Simulation summary

When Sc5Mg4Al [P4/mmm] is calculated with DFT (r2SCAN), the spectral extent of optical hyperbolicity is 0.00 eV and the average imaginary part of the interband relative permittivity (800–2500 nm) is 27.